Compound; Space group; System; Functional; Result; experiment
trigonal Au2InSn2Si3; No. 156; -; r2SCAN; mean atomic volume 22.8 Å3/atom; -
rhombohedral Rb2PtNp3O12; No. 166; -; r²SCAN shifted to the HSE06 gap; "RI (long-wavelength limit) 2.20; high-frequency relative permittivity 4.86; RI at 589 nm 2.34; zero-frequency electronic birefringence Δn(0) 0.087; birefringence value (Δn) at λ = 589 nm 0.101; direct absorption edge (α = 1 μm⁻¹) 2.96 eV"; -
tetragonal MgRu2Sn; No. 123; -; r2SCAN; "unscreened free-electron (Drude) plasma energy 6.06 eV; energy of the lowest-lying plasmon 19.24 eV; solar absorptance α_s (opaque) 39 %; visible transmittance T_vis at a film thickness of 10 nm 34 %; spectral extent of optical hyperbolicity 0.00 eV; average interband ε₂ between 800 and 2500 nm 14"; -
orthorhombic Sn4OF6; No. 19; -; SevenNet-l3i5 (machine-learned potential); heat of formation -2.14 eV per atom; -
half-Heusler YNiSb; -; -; r2SCAN; specific heat capacity at 300 K 0.270 J g⁻¹ K⁻¹; -
tetragonal ScNiAl5; No. 123; -; r2SCAN; "V_zz(Sc) -0.29 ×10²¹ V/m²; scandium electric field gradient (EFG) asymmetry parameter 0.00; absolute value of eQV_zz/h at the scandium nucleus 1.53 MHz; highest-frequency Sc NQR line 0.327 MHz; V_zz(Ni) 0.34 ×10²¹ V/m²; nickel electric field gradient (EFG) asymmetry parameter 0.00"; -
rhombohedral RbTlAl2Br8; No. 148; -; r²SCAN+rVV10; "number of electrons in occupied 4p states per Rb atom 6.0; DOS-weighted average of E − E_VBM over occupied Rb 4p states -9.34 eV; number of electrons in occupied 6s states per Tl atom 2.0; DOS-weighted average of E − E_VBM over occupied Tl 6s states -3.08 eV; number of electrons in occupied 6p states per Tl atom 0.7; number of electrons in occupied 3p states per Al atom 1.6"; -
orthorhombic manganese metal; No. 63; -; r2SCAN; magnetic moment per atom 0.00 Bohr magnetons per atom; -
Ba2ZnGeO; P21/m; -; r²SCAN+rVV10 shifted to the HSE06 gap; "calculated offset of the absorption onset above the band gap 0.15 eV; direct absorption edge (α = 10 μm⁻¹) 1.14 eV; direct-transition absorption coefficient α(589 nm) 27 per μm; ideal solar cell efficiency for a 0.5 μm thick absorber with direct absorption only 17.9 %"; -
monoclinic barium metaniobate; No. 12; -; r2SCAN; "E above hull 37 meV atom⁻¹; cohesive energy 6.63 eV per atom; density 4.93 g/cm3"; BaNb2O6 (phase not stated): density 5.44 g/cm³
tetragonal TiTaRu6; No. 123; neutral Va_Ta, 32-atom supercell, referenced to the pure elements; PET-OMat-S (machine-learned potential); E_form 3.41 eV; -
P-43m Cu3NbS4(100) on Pm-3m SrTiO3(100); -; -; r²SCAN+rVV10; shortest interatomic distance across the interface 1.82 Å; -
Ac2B4O9; P-1; -; r2SCAN; "d_NN(B–O) 1.37 Å; d_NN(Ac–O) 2.47 Å"; -
Hf4RhIn; P4/mmm; (110) surface, 9.1 Å film; r2SCAN; calculated band gap 0.00 eV; -
triclinic La4Ti3O12; No. 2; -; r²SCAN shifted to the HSE06 gap; "RI (long-wavelength limit) 2.06; high-frequency relative permittivity 4.23; RI at 589 nm 2.10; zero-frequency electronic birefringence Δn(0) 0.064; birefringence value (Δn) at λ = 589 nm 0.072; Abbe number 32"; -
orthorhombic BaZnCl4; No. 52; 300 K; r²SCAN+rVV10; "cubic anharmonic force as a percentage of the harmonic force at classical thermal displacements 25; percent 4-phonon contribution to τ⁻¹ of heat-carrying phonons 26; coherences' conductivity κ_C as a percentage of total lattice thermal conductivity 32"; -